Calculated properties

| Formula | Space group | Functional | Static refractive index n(0) | High-frequency dielectric constant | 589 nm refractive index | Photon energy at which the direct absorption coefficient reaches 1 μm⁻¹ [eV] | Calculated absorption threshold measured from the band-gap energy [eV] | Photon energy at which the direct absorption coefficient reaches 10 μm⁻¹ [eV] |
|---|---|---|---|---|---|---|---|---|
| MgZrRhAl | F-43m | r²SCAN shifted to the HSE06 gap | 4.38 | 19.2 | 5.87 | 1.62 | 0.70 | 1.70 |